When Ba2 Cu1 Ta1 Te5 in P-1, #2 is calculated with r²SCAN, the net moment is 0.0 μB per atom.
We ran PBEsol on CaZn4S5 in I-4m2 (remark: doubtful: the cell is unstable against strain in DFT) and found that its elastic constant C11 is 113.7 GPa, its elastic constant C12 is 31.42 GPa, its elastic constant C13 is 58.00 GPa, its elastic constant C33 is 98.03 GPa and its elastic constant C44 is -65.26 GPa.
When Ca3N2 (α, anti-bixbyite, Ia-3) is measured, the band gap is 1.55 eV. We ran HSE06 on Ca3N2 in R-3c and found that its calculated least direct gap is 1.83 eV and its calculated band gap with spin-orbit coupling is 1.72 eV.
When Au1 Cr1 F3 in Cm, #8 is calculated with r2SCAN+U, the density is 6.90 g/cm³, the energy above competing phases is 72 meV/atom and the states at Fermi level is 0.06 per eV per atom.
We ran r²SCAN on Ca1 F6 Rb2 Zn1 in Fm-3m, #225 and found that its electrons per atom (filled shells, Rb 4p) is 6.0, its band centre from the valence band top (filled shells, Rb 4p) is -7.63 eV, its electrons per atom (filled shells, Zn 3d) is 10, its band centre from the valence band top (filled shells, Zn 3d) is -2.43 eV, its electrons per atom (filled shells, F 2p) is 5.8 and its band centre from the valence band top (filled shells, F 2p) is -1.80 eV.
We ran r²SCAN on O5 Y2 Zr1 in Pnma, #62 and found that its electron Frohlich coupling is 1.97, its electron polaron binding is 153 meV, its electron polaron mass is 1.1 m_e, its hole Frohlich coupling is 2.60, its hole polaron binding is 204 meV and its hole polaron mass is 2.2 m_e.
When electrons in CuTaF6 in R-3 is calculated with r2SCAN + SOC (remark: The undoped crystal's own electrons and holes change the coefficient by 10 μV/K or more up to 10¹⁹ per cm³ at 900 K, and the second set's often at heavier doping and lower temperature too. Those values, of which some even have their sign reversed, hang on the gap, and on giving electrons and holes the same relaxation time. r2SCAN usually makes a gap too narrow. HSE06 gives these bands a gap of 2.69 eV; The electrons are so heavy that they may hop rather than move in bands, which the calculation assumes), the Seebeck coefficient at 300 K (doping 1e+18 per cm³) is -838 μV/K, the Seebeck coefficient at 300 K (doping 1e+19 per cm³) is -639 μV/K, the Seebeck coefficient at 300 K (doping 1e+20 per cm³) is -441 μV/K and the Seebeck coefficient at 300 K (doping 1e+21 per cm³) is -244 μV/K.
When the H interstitial in Ge1 O6 Ta2 in Cc, #9 (growth conditions most conducive to defect formation) is calculated with r2SCAN with HSE06 band edges, the formation energy with Fermi level in mid gap is 1.06 eV.
When Ga1 Hf2 Pt2 Sb1 in I-42d, #122 is calculated with r2SCAN + SOC (remark: The undoped crystal's own electrons and holes change the coefficient by 10 μV/K or more up to 10¹⁸ per cm³ at 900 K, and the second set's often at heavier doping and lower temperature too. Those values hang on the gap, and on giving electrons and holes the same relaxation time. HSE06 gives these bands a gap of 1.20 eV), the undoped Seebeck coefficient with scattering by density of states (600 K) is 58 μV/K and the undoped Seebeck coefficient with scattering by density of states (900 K) is 62 μV/K.
We ran r²SCAN on Al1 Cr4 Pd1 S8 in I-4m2, #119 and found that its vibrational free energy (50 K) is 47 meV/atom, its vibrational free energy (100 K) is 45 meV/atom, its vibrational free energy (200 K) is 34 meV/atom, its vibrational free energy (298 K) is 13 meV/atom, its vibrational free energy (600 K) is -90 meV/atom and its vibrational free energy (1000 K) is -285 meV/atom.
We ran PBEsol on BTaO4 in F-43m and found that its lowest optical phonon at the zone centre (negative if imaginary) is 46.29 cm⁻¹, its mean electronic relative permittivity is 2.670, its long-wavelength refractive index (mean over directions) is 1.634 and its birefringence (extraordinary less ordinary index) is 0.000.
When Ra4 Sr1 Te5 in R-3m, #166 is calculated with PET-MAD-S 1.6 (machine-learned potential), the energy of formation is -1.9 eV per atom.
When FeCuPd8Pt in Cm is calculated with MACE-MPA-0 (machine-learned potential), the energy of formation is -0.1 eV per atom.
When C16H22N4NiO10S2 in P-1, #2 is calculated with r2SCAN+rVV10, the hole mass (at 4° from a) is 46 m_e.
We ran HISS on Cr1 Ir3 in Cmcm, #63 and found that its calculated band gap is 0.0 eV.
When N2 S1 Sc4 Si1 in P-6m2, #187 is calculated with r²SCAN, the interband ε2 (0.5 eV) is 12, the interband ε2 (0.75 eV) is 17, the interband ε2 (1 eV) is 20, the interband ε2 (1.25 eV) is 34, the interband ε2 (1.5 eV) is 16 and the interband ε2 (2 eV) is 8.7.
We ran r²SCAN on phenakite-type Be2GeO4 and found that its hole mass (in the ab plane) is 18 m_e and its hole mass (along c) is 1.8 m_e.
We ran r2SCAN+rVV10 on amorphous Al0.68Y0.32Ox (remark: a learned potential made the glass; this method failed its lab check; its conductivities tend to be low) and found that its Allen-Feldman thermal conductivity (100 K) is 0.465 W/(m K), its Allen-Feldman thermal conductivity (150 K) is 0.686 W/(m K), its Allen-Feldman thermal conductivity (200 K) is 0.852 W/(m K), its Allen-Feldman thermal conductivity (250 K) is 0.974 W/(m K), its Allen-Feldman thermal conductivity (400 K) is 1.18 W/(m K) and its Allen-Feldman thermal conductivity (500 K) is 1.24 W/(m K).
We ran r2SCAN with HSE06 band edges on a Co dopant on a Mg site in ordered MgSe0.5S0.5 in R-3m, #166 (growth conditions most conducive to defect formation) and found that its formation energy with Fermi level at valence band top (charge +2) is 0.61 eV, its formation energy with Fermi level at valence band top (charge +1) is 0.24 eV, its formation energy with Fermi level at valence band top (charge 0) is 0.62 eV and its formation energy with Fermi level at valence band top (charge -1) is 2.51 eV.
We ran LDA on ordered Sc0.5In0.5N in P4/nmm, #129 ((001) biaxial strain, ε = -0.75%) and found that its calculated band gap is 0.3 eV.
When wolframite-type GaTaO4 is calculated with r²SCAN, the bulk modulus is 224 GPa.
When Cs2Se3 in Cmc21 is calculated with r2SCAN + SOC (remark: The undoped crystal's own electrons and holes change the coefficient by 10 μV/K or more up to 10¹⁹ per cm³ at 900 K, and the second set's often at heavier doping and lower temperature too. Those values, of which some even have their sign reversed, hang on the gap, and on giving electrons and holes the same relaxation time. r2SCAN usually makes a gap too narrow. HSE06 gives these bands a gap of 1.63 eV), the undoped carriers of each sign (600 K) is 1.1e+16 per cm³ and the undoped carriers of each sign (900 K) is 5.7e+17 per cm³.
We ran r²SCAN on La2Ni4ZnP3 in P-4m2 and found that its reflectance (450 nm) is 44 %, its reflectance (550 nm) is 42 %, its reflectance (633 nm) is 44 % and its reflectance (650 nm) is 46 %.
When Mo6 Ni1 S8 in P-1, #2 (double counting: fixed, bands: pbesol, kelvin: 600) is calculated with PBEsol+DMFT at 600 K with a fixed double counting, paramagnetic, the paramagnet's gap by DMFT is 0.0 eV, the paramagnet's largest lasting local moment along one axis by DMFT is 1.00 μB and the largest instantaneous local moment along one axis by DMFT is 1.73 μB.
When Yb2SiO4(CO3) in P-1 is calculated with r²SCAN, the nearest neighbours (C–O) is 1.28 Å, the nearest neighbours (Si–O) is 1.61 Å and the nearest neighbours (Yb–O) is 2.20 Å.
We ran r²SCAN on In1 Nb2 Ti2 in C2/m, #12 and found that its states at the Fermi level is 0.82 per eV per atom.
We ran r²SCAN on Rh5CuIn4 in P4/mmm and found that its volume is 16 Å³ per atom.
We ran LDA on As1 Na2 Rb1 in Fm-3m, #225 (remark: without LO-TO splitting) and found that its top optical phonon is 162 cm⁻¹.
When Al2 Cs2 Mo6 O24 Zr1 in P-1, #2 is calculated with r²SCAN, the nearest neighbours (Mo–O) is 1.71 Å, the nearest neighbours (Al–O) is 1.88 Å, the nearest neighbours (Zr–O) is 2.08 Å and the nearest neighbours (Cs–O) is 3.17 Å.
We ran r²SCAN on Fe1 Ga4 Rh3 in P4/mmm, #123 and found that its volume is 13 Å³ per atom.
When Cu3 In2 in P-3m1, #164 is calculated with r²SCAN, the lattice constant a is 4.232 Å, the lattice constant c is 5.369 Å, the density is 8.379 g/cm³, the mean distance to the nearest neighbour is 2.564 Å and the shortest distance from Cu to another atom is 2.552 Å.
When L12 ZrPt3 is calculated with PBEsol, the bulk modulus is 252 GPa.